formula  symmetry  theory  result
tetragonal Ge2ZrSiO6  P4/mmm, #123  LDA  volume of the conventional unit cell (10 atoms) 114.0 Å³
rhombohedral KScSeTe  R3m, #160  rVV10  cell volume (hexagonal axes, 12 atoms) 354.7 Å³; volume per atom 29.56 Å³
rhombohedral ordered LiTa0.5Nb0.5O3  R-3, #148  PBEsol  volume of the conventional unit cell (hexagonal axes, 30 atoms) 316.6 Å³; volume per atom 10.55 Å³
BaBr3  P-1  r2SCAN  cell volume V (8 atoms) 324.5 Å³